rhombohedral LiSi₆S (No. 166); r²SCAN; conventional cell volume (hexagonal axes): 935.0 Å³; number of formula units Z: 6
orthorhombic ScInS₃ (No. 70); r2SCAN+rVV10; unit cell volume (80 atoms): 1763 Å³